Calculated properties

## Zr3NiIr2Ga3 (P-62m)
r2SCAN meta-GGA results
unscreened Drude plasma energy: 2.16 eV
minimum unscreened plasma energy over polarizations: 0.95 eV
first (lowest) plasmon energy: 15.83 eV
solar absorptivity of the opaque material: 45 %
VLT (10 nm film): 21 %
width of the hyperbolic region: 0.00 eV

## GeSe2F5(0 1 0) surface (C2/m), terminated by GeSe2F5 over GeSe2F5
r2SCAN+rVV10 results
Δz of surface Se (positive away from the slab center): -0.25 Å
Δz of surface Ge (positive away from the slab center): 0.13 Å

## MnTi5S10 (P-3m1)
r2SCAN+rVV10 results
bulk elastic modulus: 44 GPa

## SrUNbO6 (P-31c)
r2SCAN+U results
E above hull: 44 meV atom⁻¹
calculated density: 6.11 g/cc

## In0.938Mo0.062N (P63mc), random alloy
r2SCAN meta-GGA results
formation energy from the elements: -0.08 eV per atom

## Ca2Ni3IrSb4 (P-4m2)
r2SCAN meta-GGA results
CIELAB lightness L*: 72
a*: 6
colour coordinate b*: 4
chroma C*: 7

## RuAl3 (P63/mmc)
GGA-PBEsol results
average DOS within approximately ±0.2 eV of the Fermi level: 0.264 states/eV per atom
Voigt–Reuss–Hill shear modulus: 76.52 GPa
Hill Young's modulus EH: 195.9 GPa
C11: 279.8 GPa
C12: 136.8 GPa
C13: 52.17 GPa

## rutile SnO2, -3% biaxial strain in the (110) plane, other dimensions held
PET-OMat-S+D3(BJ) (machine-learned potential) results
strain energy Es: 39.05 meV atom⁻¹
direction-averaged in-plane stress σip (positive for tension): -18.15 GPa

## La2Y2Ge2O (I4/mmm), N substituting for O, 1 in 5
GGA-PBEsol results
substitution energy E_sub: 2.49 eV

## Ca8Al (I4/mmm)
r2SCAN meta-GGA results
DOS(EF): 0.70 per eV per atom

## BaAgGa3 (I4mm)
TM results
remark: doubtful: the cell isn't fully relaxed
average DOS within approximately ±0.2 eV of the Fermi level: 0.420 states/eV per atom

## YCuSnTe3 (P21/m)
r2SCAN+rVV10 results
nearest-neighbour Cu–Te distance: 2.63 Å
nearest-neighbour Y–Te distance: 3.01 Å
nearest-neighbour Sn–Te distance: 3.22 Å

## trigonal MgCl2(0001)/rhombohedral LiRhO2(0001) interface
r2SCAN+rVV10 results
work of separation (WoS): 0.274 J m-2
shortest distance across the interface: 2.49 Å
interfacial dipole energy: 0.00222 eV

## CdHg2Zn2Te5 (I-4m2)
HSE06 hybrid DFT results
calculated density: 6.511 g/cc
⟨dNN⟩: 2.756 Å
unit-cell edge length a: 4.512 Å
c-axis lattice parameter: 32.13 Å
Te-site bond length averaged over the 4 nearest neighbours: 2.771 Å

## Y2CuN (Cmcm)
r2SCAN meta-GGA results
C11: 172 GPa
C12: 61.6 GPa
C13: 56.1 GPa
C22: 158 GPa
C23: 58.9 GPa
C33: 215 GPa

## low-temperature argyrodite Li6AsS5I
r2SCAN meta-GGA results
bulk elastic modulus: 28 GPa

## Sc2ZnGeO6 (R-3)
GGA-PBEsol results
wavenumber of the lowest-lying optical phonon at the Brillouin zone centre (negative if imaginary): 122.8 cm⁻¹
ε∞ (isotropic average): 4.644
directionally averaged lattice thermal conductivity κL at 300 K: 6.443 W/m·K
lattice contribution to the thermal conductivity normal to the c axis at 300 K: 6.487 W/m·K
c-axis component of the lattice thermal conductivity tensor at 300 K: 6.355 W/m·K
average lattice thermal conductivity of the isotopically pure crystal at 300 K: 6.493 W/m·K

## Sb5Se5S2 (C2/m), Mössbauer signal from 121Sb nuclei
r2SCAN+rVV10 results
average isomer shift relative to InSb: -6.69 mm/s

## Ag4NiTeO6 (P-1)
HSE06 hybrid DFT results
largest magnitude of the magnetisation integrated over one Ni-centred atomic sphere: 1.70 μ_B

## Fe5Co4 (I4/mmm), double counting: fixed, bands: r2scan, kelvin: 600
r2SCAN+DMFT at 600 K with a fixed double counting results
relative change in resistivity for a tenfold reduction in the assumed scattering rate: 8 %
S²σ (paramagnetic, DMFT, T = 600 K): 0.4 μW/(cm K²)
electronic contribution to the thermal conductivity of the paramagnetic phase at 600 K (DMFT): 18.3 W/m·K

## orthorhombic ZnGeN2(2 1 0) surface (Pna21)
r2SCAN meta-GGA results
remark: may be polar
surface energy: 1.97 J m-2

## YHfCu (I4/mmm)
r2SCAN meta-GGA results
Bader partial charge averaged over Y sites: 1.44 e
Bader partial charge averaged over Hf sites: 0.67 e
Bader partial charge averaged over Cu sites: -2.10 e

## Sr3In2Ge2 (Immm)
r2SCAN meta-GGA results
formation energy from the elements: -0.64 eV per atom

## InAlO3 (P21/m)
r2SCAN meta-GGA results
wavenumber of the lowest-lying optical phonon at the Brillouin zone centre (negative if imaginary): 85.50 cm⁻¹